Simulation summary

[r²SCAN+rVV10] double perovskite Ca2MnReO6 [P21/c]: volume of the unit cell (20 atoms) = 230.8 Å³, volume per atom = 11.54 Å³
[r2SCAN] AgY3As2Te2 [P-4m2]: volume of the unit cell = 254.7 Å³, number of formula units Z = 1, volume per atom = 31.84 Å³
[LDA] PbSi3C4 [P3m1, no. 156]: volume of the unit cell = 93.29 Å³, number of formula units Z = 1, volume per atom = 11.66 Å³
[PBEsol+D3(BJ)] ZnSe [P42/mnm]: volume of the unit cell = 182.6 Å³, number of atoms in the cell = 8
[r²SCAN+rVV10] Ba2SrB2S6 [C2/m, no. 12]: volume of the unit cell (Z = 2) = 546.3 Å³
[PET-MAD-S 1.6 (machine-learned potential)] Mg5Ag6In intermetallic [Immm, no. 71]: volume of the unit cell = 437.8 Å³, number of atoms in the cell = 24
[PBEsol] Ag2GeTe3 [Cmc21, no. 36]: volume of the unit cell (Z = 4) = 727.2 Å³
[r2SCAN] B8SbAs5P2 [Pm]: volume of the unit cell (Z = 1) = 217.9 Å³
[rVV10] C [Fd-3m]: volume of the unit cell (8 atoms) = 46.06 Å³
[r²SCAN+rVV10] vanadium(V) oxide [C2, no. 5]: volume of the unit cell = 802.9 Å³, number of formula units Z = 10, volume per atom = 11.47 Å³
[PBEsol] Ti2Pt6B (titanium platinum boride) [Fm-3m, no. 225]: volume of the unit cell = 520.2 Å³, number of formula units Z = 4
[PBE] Mn6AlGaC2 (manganese aluminum gallium carbide) [P4/mmm, no. 123]: volume of the unit cell = 110.2 Å³, number of atoms in the cell = 10
[PET-OMat (a learned potential that was trained on PBE), at its own relaxed structure and not DFT's] sodium metasilicate [Cmc21, no. 36]: volume of the unit cell = 319.2 Å³, number of atoms in the cell = 24, volume per atom = 13.30 Å³
[r2SCAN] NaCuSe (sodium copper selenide) [P4/nmm, no. 129]: volume of the unit cell (Z = 2) = 112.1 Å³
[r2SCAN] CsLaPb2O6 (cesium lanthanum lead oxide) [P4/mmm, no. 123]: volume of the unit cell = 156.6 Å³, number of formula units Z = 1
[r2SCAN] Cr3Rh [Pm-3m]: volume of the unit cell (4 atoms) = 48.48 Å³, volume per atom = 12.12 Å³
[r²SCAN+rVV10] Ti2In2O (titanium indium oxide) [P-3m1, no. 164]: volume of the unit cell (5 atoms) = 81.65 Å³, volume per atom = 16.33 Å³
[r2SCAN] LaLuAl2O6 [R32]: volume of the unit cell (hexagonal axes, 30 atoms) = 313.2 Å³
[rVV10] Al4TeSeS2 [R3m]: volume of the unit cell (hexagonal axes) = 610.8 Å³, number of formula units Z = 3, volume per atom = 25.45 Å³
[PBEsol] VPdS2 (vanadium palladium sulfide) [R-3m, no. 166]: volume of the unit cell (hexagonal axes) = 182.0 Å³, number of formula units Z = 3
[PBEsol] Ta4C3SCl [R3m, no. 160]: volume of the unit cell (hexagonal axes) = 369.6 Å³, number of formula units Z = 3
[vdW-DF3-opt2] Zn4S3Te [Pm]: volume of the unit cell = 173.3 Å³, number of atoms in the cell = 8, volume per atom = 21.66 Å³
[LAK] Sc3Ir2Zn [P4/mmm]: volume of the unit cell = 106.8 Å³, number of formula units Z = 1
[r2SCAN] NaCu(SO4)2 [C2/m, no. 12]: volume of the unit cell (Z = 2) = 284.2 Å³
[SCAN] Li2MgPb intermetallic [Fm-3m, no. 225]: volume of the unit cell = 305.5 Å³, number of formula units Z = 4
[r2SCAN] CaPb3F8 [I4/mmm]: volume of the unit cell (24 atoms) = 391.0 Å³
[r²SCAN+rVV10] Ba4SnS5 (barium tin sulfide) [I4, no. 79]: volume of the unit cell (Z = 2) = 626.0 Å³
[PET-OMat-S (machine-learned potential)] Sc3Bi2Te (scandium bismuth telluride) [C2/m, no. 12]: volume of the unit cell = 322.7 Å³, number of atoms in the cell = 12
[r2SCAN] HgPbSSe [Pmm2, no. 25]: volume of the unit cell = 129.9 Å³, number of atoms in the cell = 4
[GFN1-xTB (tight binding)] SnGe (tin germanide) [P3m1, no. 156]: volume of the unit cell = 343.4 Å³, number of formula units Z = 6
[EAM (force field)] PdPtAuCu2 intermetallic [Cm, no. 8]: volume of the unit cell (Z = 2) = 138.2 Å³
[EAM (force field)] ZrNiCuAl intermetallic [F-43m, no. 216]: volume of the unit cell = 239.8 Å³, number of formula units Z = 4